Computed values

When Co7Cu3 in P3m1 is calculated with PBEsol, the density of states within about 0.4 eV of the Fermi level is 0.834 states/eV per atom, the spin polarisation near the Fermi level is -45.67 % and the largest spin moment on one atom is 1.662 μB.